* trigonal Nb3Ta3C2N [P3]: PET-MAD-S 1.6 (machine-learned potential) unit cell volume (9 atoms) 123.7 Å³
* cubic Y4As3P [Pm-3m]: PET-OMat-S (machine-learned potential) unit cell volume 194.2 Å³, number of atoms in the cell 8